r²SCAN gives ScPdIn (P-62m) a computed energy band gap of 0.00 eV.
r²SCAN gives LaNi2BiAs (P4/nmm) a computed energy band gap of 0.00 eV.
GW (G0W0@r2SCAN) predicts that ZnO (F-43m) (+1.2% uniaxial strain along [001]) has a computed energy band gap of 2.29 eV. In the lab, unstrained ZnO (zinc blende, F-43m) shows a band gap of 3.27 eV.
HSE06 gives Na3Sc2SbTe6 (C2/m) a computed energy band gap of 1.97 eV.
HSE06 predicts that Sr2CrWO6 (P21/c) has a computed energy band gap of 0.42 eV.
HSE06 predicts that PtCrRhO6 (P-31c) has a computed energy band gap of 0.00 eV.
HSE06 predicts that NaCd2GaTe4 (I-42m) has a computed energy band gap of 1.79 eV.
HSE06 predicts that Li3SeO4F (P-43m) has a computed energy band gap of 6.32 eV.